S migration by the interstitial mechanism in AlAs (zinc-blende, charge -2) was studied in r2SCAN, where its energy barrier for migration in three dimensions equals 1.48 eV.

A native oxygen interstitial (Oᵢ) in O₆₀Zn₂₀Sn₂₀ glass (averaged over sites) was studied in HSE06 (remark: this method failed its lab check; a learned potential made the glass), where its effective Hubbard correlation energy U of the defect in the 0 charge state equals 1.31 eV and its effective Hubbard correlation energy U of the defect in the -1 charge state equals -0.93 eV.

Within r²SCAN+U, V₆O₁₃ in Cm (remark: metallic, and in good metals electrons carry most of the heat) is found to have a Pugh's ratio B/G of 2.37, a compressional wave velocity of 8.26 km s⁻¹, a vt of 4.29 km s⁻¹, a vm of 4.80 km s⁻¹, a Debye temperature θD of 634 K and a κph,min of 1.8 W m-1 K-1.

GaNbO₄ in C2/m was studied in r2SCAN, where its αe equals 3.69, its electron polaron binding energy equals 315 meV and its effective LO phonon energy ħω_LO equals 82 meV.

Within r²SCAN+rVV10, KAuO₂(010)/InGaAs₂(001) [zincblende (100)] is found to have a separation work of 0.58 J m-2, a d_min (film–substrate) of 2.03 Å and an interfacial dipole of -3.53 eV.

Mg₂TiRh₂ in Cmmm was studied in r2SCAN, where its reflectance at a wavelength of 450 nm equals 53 %, its reflectance at a wavelength of 550 nm equals 53 %, its reflectance at a wavelength of 633 nm equals 55 % and its reflectance at a wavelength of 650 nm equals 55 %.

Within r2SCAN, NaPuO2 in C2/c is found to have a ΔE_hull of 0.0 meV/atom, a cohesive energy (E_coh) of 5.23 eV/atom, a density of 8.32 g/cm3 and a spin-orbit-corrected formation energy per atom of -2.715 eV/atom.

Within r²SCAN+rVV10, LiAgOsBr₆ in P-31c is found to have a CBM effective mass of 5.00 m_0.